We ran GGA-PBEsol on beta-elemental tin and found that its conventional cell volume (4 atoms) is 107.4 Å³. We ran r²SCAN on PuIn3 (Pm-3m) and found that its conventional cell volume is 100.5 Å³ and its number of formula units Z is 1. When WZrS4 (P2/m) is calculated with optB88-vdW, the conventional cell volume (6 atoms) is 119.6 Å³. When Ga5SbP4 (Cm) is calculated with HSE, the conventional cell volume (20 atoms) is 437.6 Å³. When NbTaCN (R3m) is calculated with GGA-PBE, the conventional cell volume (hexagonal axes) is 133.5 Å³ and the number of atoms in the cell is 12. We ran r²SCAN on beta-tungsten monoboride (Cmcm) and found that its conventional cell volume (8 atoms) is 82.80 Å³. When B2PAs (P-4m2) is calculated with r2SCAN+D3(BJ)-ATM, the conventional cell volume (4 atoms) is 50.09 Å³ and the volume per atom is 12.52 Å³. When CuHfSrAs2 (I-4m2) is calculated with PET-OMat-S (machine-learned potential), the conventional cell volume (10 atoms) is 225.8 Å³. We ran BEEF-vdW on Mn4RhAu3Sb4 (P-43m) and found that its conventional cell volume is 265.1 Å³ and its number of atoms in the cell is 12. We ran GGA-PBE on TiCuSn (P63mc) and found that its conventional cell volume (6 atoms) is 104.5 Å³ and its volume per atom is 17.42 Å³. When LuSc(BO3)2 (R-3) is calculated with r²SCAN, the conventional cell volume (hexagonal axes) is 318.6 Å³ and the number of formula units Z is 3. When AlMnBiO5 (Pbam) is calculated with r2SCAN+U, the conventional cell volume is 355.8 Å³ and the number of formula units Z is 4. We ran r2SCAN+D3(BJ) on AlInSe3 (R3m) and found that its conventional cell volume (hexagonal axes, Z = 3) is 380.1 Å³. When Hf4BC3 (Pm-3m) is calculated with GGA-PBEsol, the conventional cell volume (Z = 1) is 100.2 Å³ and the volume per atom is 12.53 Å³. We ran r²SCAN on TcLiN2 (R3m) and found that its conventional cell volume (hexagonal axes) is 108.7 Å³ and its number of atoms in the cell is 12. We ran r²SCAN on Au2IrMg3La3 (P-62m) and found that its conventional cell volume (9 atoms) is 221.0 Å³. When manganese(IV) fluoride (Cmce) is calculated with r2SCAN+U, the conventional cell volume (20 atoms) is 234.0 Å³. We ran PET-OMat-S (machine-learned potential) on Ho2KRbS4 (C2/m) and found that its conventional cell volume (16 atoms) is 427.5 Å³ and its volume per atom is 26.72 Å³. When In4ScAlAs6 (P3m1) is calculated with PET-MAD-S 1.6 (machine-learned potential), the conventional cell volume is 329.8 Å³ and the number of formula units Z is 1. When NiPdIr2Si4 (Pm) is calculated with GGA-PBEsol, the conventional cell volume (8 atoms) is 109.9 Å³. We ran HSE on SnZrTe3 (R-3) and found that its conventional cell volume (hexagonal axes) is 1019 Å³, its number of formula units Z is 6 and its volume per atom is 33.98 Å³. When Mo2NiO6 (Pbcn) is calculated with HSE, the conventional cell volume (36 atoms) is 389.2 Å³ and the volume per atom is 10.81 Å³. When CuAgF5 (P-1) is calculated with r²SCAN, the conventional cell volume (Z = 1) is 99.96 Å³. When Pd2Ti3 (P4/mmm) is calculated with PET-OMat-S (machine-learned potential), the conventional cell volume (10 atoms) is 159.6 Å³. When In2SeS (R3m) is calculated with PBEsol+D3, the conventional cell volume (hexagonal axes) is 324.2 Å³ and the number of atoms in the cell is 12. We ran r2SCAN+U on Ni2Mg3F12 (R3) and found that its conventional cell volume (hexagonal axes) is 560.0 Å³ and its number of formula units Z is 3. We ran GGA-PBEsol on YLaCd (Cmcm) and found that its conventional cell volume is 343.1 Å³ and its number of formula units Z is 4. When SiGe (P3m1) is calculated with GGA-PBE, the conventional cell volume (6 atoms) is 132.6 Å³ and the volume per atom is 22.09 Å³. When CsAgBr2 (P4/nmm) is calculated with HSE, the conventional cell volume (8 atoms) is 296.5 Å³. We ran r²SCAN on IrNiHfSc (F-43m) and found that its conventional cell volume is 263.5 Å³ and its number of atoms in the cell is 16. When Hg4CdSe5 (I-4m2) is calculated with GGA-PBEsol, the conventional cell volume is 573.8 Å³ and the number of atoms in the cell is 20. When Ba2MnH6P4O16 (P2_1/c) is calculated with r2SCAN+U+rVV10, the conventional cell volume (Z = 2) is 645.0 Å³.